{"compound": "Ta2CoSi2", "space_group": "C2/m, No. 12", "method": "PBEsol", "unit-cell volume (20 atoms) [Å³]": 275.8}
{"compound": "Hf3N2S3", "space_group": "P-62m, No. 189", "method": "PBEsol", "unit-cell volume [Å³]": 123.3, "number of formula units Z": 1}
{"compound": "ordered Ge0.2Si0.8", "space_group": "Pnma, No. 62", "method": "HSE06+D3", "unit-cell volume (20 atoms) [Å³]": 400.2}
{"compound": "Ti2ZrSnS8", "space_group": "Cm", "method": "rVV10", "unit-cell volume (24 atoms) [Å³]": 525.3}
{"compound": "K4MgTi4Te9", "space_group": "P3m1, No. 156", "method": "r²SCAN", "unit-cell volume (18 atoms) [Å³]": 564.5, "volume per atom [Å³]": 31.36}
{"compound": "ordered K0.5Na0.5VMoO6", "space_group": "P1, No. 1", "method": "r²SCAN+rVV10", "unit-cell volume [Å³]": 229.1, "number of atoms in the cell": 18}
{"compound": "Pd3Cu3Sn2", "space_group": "R-3m, No. 166", "method": "PW91", "unit-cell volume (hexagonal axes) [Å³]": 374.4, "number of formula units Z": 3}
{"compound": "Cu2GeS2Te", "space_group": "Cm, No. 8", "method": "PBEsol", "unit-cell volume [Å³]": 244.2, "number of atoms in the cell": 12, "volume per atom [Å³]": 20.35}
{"compound": "MgBi2SnO6", "space_group": "Cm, No. 8", "method": "PBE", "unit-cell volume [Å³]": 289.2, "number of atoms in the cell": 20}
{"compound": "ZrCrN2", "space_group": "P4/mmm", "method": "PBE", "unit-cell volume (Z = 1) [Å³]": 43.60}
{"compound": "Mg5ZnO6", "space_group": "P-3m1", "method": "rigid-ion Morse (force field)", "unit-cell volume (12 atoms) [Å³]": 113.4}
{"compound": "LiMgMnIn13GaAs16", "space_group": "P1, No. 1", "method": "r²SCAN+rVV10", "unit-cell volume (Z = 1) [Å³]": 881.4}
{"compound": "tausonite (SrTiO3)", "method": "PET-OMat-S (machine-learned potential)", "unit-cell volume [Å³]": 61.28, "number of atoms in the cell": 5, "volume per atom [Å³]": 12.26}
{"compound": "RbLiSi2", "space_group": "Fd-3m, No. 227", "method": "r²SCAN", "unit-cell volume [Å³]": 1839, "number of formula units Z": 16, "volume per atom [Å³]": 28.73}
{"compound": "NaTlSSe", "space_group": "I2_12_12_1, No. 24", "method": "MACE-MPA-0 (machine-learned potential)", "remark": "doubtful: it relaxed to a cell whose proportions differ from the given one's by over 8%", "unit-cell volume [Å³]": 502.4, "number of formula units Z": 4}
{"compound": "Pt2Ge", "space_group": "I4/mmm", "method": "r²SCAN", "unit-cell volume [Å³]": 99.73, "number of formula units Z": 2}
{"compound": "La4RhO7", "space_group": "C2/m, No. 12", "method": "r²SCAN", "unit-cell volume [Å³]": 371.3, "number of formula units Z": 2}
{"compound": "CuCr2O7", "space_group": "C2/c", "method": "PBE", "unit-cell volume [Å³]": 660.8, "number of formula units Z": 4, "volume per atom [Å³]": 16.52}
{"compound": "PrAlO3", "space_group": "Pm-3m", "method": "r²SCAN", "unit-cell volume (5 atoms) [Å³]": 53.35}
{"compound": "high quartz (SiO2)", "method": "PBE+D3", "unit-cell volume [Å³]": 125.2, "number of formula units Z": 3, "volume per atom [Å³]": 13.91}
{"compound": "YCuSn", "space_group": "P63mc", "method": "optB86b-vdW", "unit-cell volume [Å³]": 127.4, "number of atoms in the cell": 6}
{"compound": "Sc2HfP2", "space_group": "P4/mbm, No. 127", "method": "PBEsol", "unit-cell volume (Z = 2) [Å³]": 171.9}
{"compound": "KReBr6", "space_group": "C2/c, No. 15", "method": "r²SCAN+rVV10", "unit-cell volume (32 atoms) [Å³]": 972.2}
{"compound": "Be3WN4", "space_group": "Pmn2_1, No. 31", "method": "r²SCAN", "unit-cell volume [Å³]": 142.4, "number of atoms in the cell": 16, "volume per atom [Å³]": 8.900}
{"compound": "Ru4Al3Ge", "space_group": "Pmmm, No. 47", "method": "LAK", "unit-cell volume [Å³]": 109.6, "number of atoms in the cell": 8}
{"compound": "Zr6BiSb", "space_group": "Pm-3", "method": "r²SCAN", "unit-cell volume (8 atoms) [Å³]": 180.3, "volume per atom [Å³]": 22.54}
{"compound": "Ru3OsGa4Al4", "space_group": "P4mm", "method": "r²SCAN", "unit-cell volume (12 atoms) [Å³]": 165.6, "volume per atom [Å³]": 13.80}
{"compound": "TiMoSi4", "space_group": "Cmme, No. 67", "method": "MACE-MPA-0 (machine-learned potential)", "unit-cell volume (Z = 4) [Å³]": 325.9}
{"compound": "ThRhAl", "space_group": "P-62m, No. 189", "method": "r²SCAN", "unit-cell volume (9 atoms) [Å³]": 184.7, "volume per atom [Å³]": 20.52}
{"compound": "Pb2Hg3S4Se", "space_group": "Imm2, No. 44", "method": "PBE", "unit-cell volume (Z = 2) [Å³]": 631.0, "volume per atom [Å³]": 31.55}
{"compound": "WPt3", "space_group": "Cm, No. 8", "method": "r²SCAN", "unit-cell volume (Z = 10) [Å³]": 608.0}
{"compound": "Cs2TeSe4", "space_group": "C2/m, No. 12", "method": "r²SCAN+rVV10", "unit-cell volume [Å³]": 491.7, "number of atoms in the cell": 14, "volume per atom [Å³]": 35.12}